DFT results

Within SOGGA, the Nb-Ag-Cu compound NbAg₂Cu (space group P4/mmm, tetragonal) (remark: doubtful) is found to have a unit cell volume of 63.18 Å³ and a number of atoms in the cell of 4.
Sb4SeTe5 (space group C2/m) was studied in PET-OMAD-S (machine-learned potential), where its unit cell volume equals 610.3 Å³ and its number of formula units Z equals 2.
Within PET-OMat-S (machine-learned potential), the Mn-Fe-Pd-Ni compound MnFePdNi (space group Pmm2, orthorhombic) is found to have a unit cell volume (4 atoms) of 52.30 Å³.
the Mn-Zn-Ga compound MnZn₁₁Ga (space group Cm, monoclinic) was studied in MACE-MPA-0 (machine-learned potential), where its unit cell volume (Z = 2) equals 411.1 Å³ and its volume per atom equals 15.81 Å³.
Within optB86b-vdW, the silver lead chloride AgPbCl₃ (space group Pm, monoclinic) is found to have a unit cell volume (5 atoms) of 155.7 Å³.
the Pt-Al compound Pt₃Al (space group P6̄m2, hexagonal) was studied in HISS, where its unit cell volume equals 58.98 Å³ and its number of formula units Z equals 1.
Within HSEsol, the Hf-V-Co compound Hf₂V₃Co (space group R3̄m, rhombohedral) is found to have a unit cell volume (hexagonal axes) of 269.4 Å³ and a number of atoms in the cell of 18.
the indium molybdenum oxide InMoO₃ (space group P1̄, triclinic) was studied in r²SCAN, where its unit cell volume (10 atoms) equals 121.5 Å³.
the zirconium scandium gallium phosphide Zr₆ScGa₂P₃ (space group C2/m, monoclinic) was studied in PBEsol, where its unit cell volume equals 473.7 Å³ and its number of formula units Z equals 2.
Within r2SCAN+D3(BJ), AuN₂Se (space group P1̄, triclinic) is found to have a unit cell volume of 182.1 Å³, a number of atoms in the cell of 8 and a volume per atom of 22.76 Å³.
the Zr-Ta-Nb compound ZrTaNb₂ (space group Fm3̄m, cubic) was studied in SCAN, where its unit cell volume (16 atoms) equals 302.5 Å³.
Ba₂ZrS₂Te₂ (space group I4/mmm, tetragonal) was studied in N12, where its unit cell volume equals 427.4 Å³ and its number of atoms in the cell equals 14.
the Ta-Pb compound Ta₃Pb (space group Cmcm, orthorhombic) was studied in PET-OMat-S (machine-learned potential), where its unit cell volume (16 atoms) equals 314.4 Å³.
Within r2SCAN+U, the potassium cobalt manganese oxide K₂CoMnO₄ (space group I4̄, tetragonal) is found to have a unit cell volume of 234.7 Å³ and a number of atoms in the cell of 16.
the hafnium niobium nitride HfNb₂N₃ (space group P6̄m2, hexagonal) was studied in LDA, where its unit cell volume (Z = 2) equals 126.3 Å³.
GeSiO₄ (space group P2₁, monoclinic) was studied in SevenNet-0 (machine-learned potential), where its unit cell volume equals 186.0 Å³, its number of atoms in the cell equals 12 and its volume per atom equals 15.50 Å³.
Within PET-OMAD-S (machine-learned potential), the zirconium tantalum carbide Zr₃TaC₄ (space group Pm3̄m, cubic) is found to have a unit cell volume (Z = 1) of 97.35 Å³.
IrPTe (space group P2₁3, cubic) was studied in PBEsol, where its unit cell volume (Z = 4) equals 218.5 Å³.
Ti₃B₃N (space group Cmcm, orthorhombic) was studied in r2SCAN+rVV10, where its unit cell volume equals 262.4 Å³ and its number of formula units Z equals 4.
Within EAM (force field), Au (space group Fm3̄m, cubic) is found to have a unit cell volume (4 atoms) of 67.92 Å³.
the indium sulfide InS (space group P6₃/mmc, hexagonal) was studied in PET-MAD-S 1.6+D3(BJ) (machine-learned potential), where its unit cell volume (Z = 4) equals 210.8 Å³ and its volume per atom equals 26.35 Å³.
Within optB88-vdW, the niobium bromide NbBr₅ (space group P1̄, triclinic) is found to have a unit cell volume of 371.8 Å³, a number of formula units Z of 2 and a volume per atom of 30.98 Å³.
Zn₂SSe (space group P3m1, trigonal) was studied in Stillinger-Weber (force field), where its unit cell volume equals 170.6 Å³ and its number of formula units Z equals 2.
Within r²SCAN, Li₃MoO₃H₃ (space group R3, rhombohedral) is found to have a unit cell volume (hexagonal axes) of 295.8 Å³ and a number of atoms in the cell of 30.
the Au-Pd-Cu-Sn compound AuPdCuSn (space group I4̄m2, tetragonal) was studied in r²SCAN, where its unit cell volume equals 130.4 Å³, its number of formula units Z equals 2 and its volume per atom equals 16.30 Å³.
KAlSiO₄ (space group R3̄m, rhombohedral) was studied in r2SCAN+rVV10, where its unit cell volume (hexagonal axes, Z = 6) equals 614.9 Å³.
the Tm-In compound TmIn₃ (space group Pm3̄m, cubic) was studied in PBEsol, where its unit cell volume equals 94.45 Å³ and its number of formula units Z equals 1.
Within r2SCAN+rVV10, Cs₄BiSbCl₁₂ (space group I4₁/amd, tetragonal) is found to have a unit cell volume (Z = 4) of 2235 Å³.
Sn2CrTe6 (space group C2/m) was studied in rev-vdW-DF2, where its unit cell volume equals 532.1 Å³ and its number of atoms in the cell equals 18.
the lithium osmium tantalum oxide Li₂OsTaO₆ (space group Pc, monoclinic) was studied in r²SCAN, where its unit cell volume equals 203.4 Å³, its number of formula units Z equals 2 and its volume per atom equals 10.17 Å³.
Within PET-OMAD-S (machine-learned potential), Ag₃I₂Br (space group P6̄m2, hexagonal) is found to have a unit cell volume of 156.9 Å³ and a number of formula units Z of 1.
Within SevenNet-0 (machine-learned potential), the magnesium aluminum zirconium oxide MgAl₂ZrO₆ (space group Imm2, orthorhombic) is found to have a unit cell volume of 195.4 Å³ and a number of formula units Z of 2.